DFT results

BaNi4P2 (R-3m, #166) | DFT-r2SCAN | Ni–P nearest-neighbor distance 2.21 Å | Ba–P nearest-neighbor distance 3.27 Å
PbSnTe2 (P4/mmm, #123) | r2SCAN+rVV10 | Pb–Te nearest-neighbor distance 3.21 Å | Sn–Te nearest-neighbor distance 3.21 Å
Fe3OF5 (Cmmm, #65) | r2SCAN+U | Fe–O nearest-neighbor distance 1.88 Å | Fe–F nearest-neighbor distance 1.97 Å
Sr2LaIrO6 (C2/m, #12) | DFT-r2SCAN | Ir–O nearest-neighbor distance 1.93 Å | La–O nearest-neighbor distance 2.34 Å | Sr–O nearest-neighbor distance 2.55 Å
MgHfGa2 (P4/mmm, #123) | DFT-r2SCAN | Hf–Ga nearest-neighbor distance 2.89 Å | Mg–Ga nearest-neighbor distance 2.89 Å
Ba6Fe8S15 (I4/m, #87) | DFT-r2SCAN | Fe–S nearest-neighbor distance 2.26 Å | Ba–S nearest-neighbor distance 3.09 Å
Ca3MnI8 (R-3m, #166) | r2SCAN+U+rVV10 | Mn–I nearest-neighbor distance 2.96 Å | Ca–I nearest-neighbor distance 3.10 Å
CeReB4 (Pbam, #55) | DFT-r2SCAN | first-neighbor distance r(B–B) 1.71 Å | Re–B nearest-neighbor distance 2.32 Å | Ce–B nearest-neighbor distance 2.71 Å
VRh6Ga5 (Cmmm, #65) | DFT-r2SCAN | Rh–Ga nearest-neighbor distance 2.57 Å | V–Rh nearest-neighbor distance 2.63 Å
AgRuSbO6 (C2/c, #15) | DFT-r2SCAN | Ru–O nearest-neighbor distance 1.91 Å | Sb–O nearest-neighbor distance 1.99 Å | Ag–O nearest-neighbor distance 2.18 Å
VCrMn2 (P4/mmm, #123) | DFT-r2SCAN | Cr–Mn nearest-neighbor distance 2.62 Å | V–Mn nearest-neighbor distance 2.62 Å
Na2Co2B12O21 (C2/c, #15) | r2SCAN+U | B–O nearest-neighbor distance 1.34 Å | Co–O nearest-neighbor distance 2.00 Å | Na–O nearest-neighbor distance 2.33 Å